crystal & space group & theory & result \\
\hline
Au5Zn3 & P4/mmm & DFT-HSE06 & cell volume 130.4 Å³; number of formula units Z 1 \\
vanadium(V) oxide & I4/mmm & DFT-PBEsol & cell volume 211.6 Å³; number of formula units Z 2 \\
Cs4TlCl6 & R-3 & r²SCAN+rVV10 & cell volume (hexagonal axes, Z = 6) 2435 Å³ \\
ε-dititanium nitride & - & DFT-PBE & cell volume 74.63 Å³; number of atoms in the cell 6 \\
WMo$_{2}$C$_{3}$ & P4/mmm & DFT-r2SCAN & cell volume 74.10 Å³; number of formula units Z 1 \\
Cu3Cl4 & I-42m & r²SCAN+rVV10 & cell volume (Z = 2) 284.1 Å³; volume per atom 20.29 Å³ \\
Pt$_{8}$Li & I4/mmm & DFT-HSE06 & cell volume 264.0 Å³; number of atoms in the cell 18; volume per atom 14.67 Å³ \\
La$_{2}$PdIrMg$_{4}$ & Amm2 & HSE12+SOC & cell volume (Z = 2) 374.0 Å³; volume per atom 23.38 Å³ \\
CrMnRh$_{6}$ & P4/mmm & DFT-PBEsol & cell volume 104.7 Å³; number of formula units Z 1 \\
gupeiite (triiron silicide) & - & SevenNet-0 (machine-learned potential) & cell volume 176.1 Å³; number of atoms in the cell 16 \\
InGaAl2Sb4 & P222, #16 & DFT-r2SCAN & cell volume 196.3 Å³; number of formula units Z 1 \\
Ag$_{6}$Ga$_{4}$Al$_{2}$Se$_{9}$S$_{3}$ & P1 & DFT-r2SCAN & cell volume 571.0 Å³; number of formula units Z 1; volume per atom 23.79 Å³ \\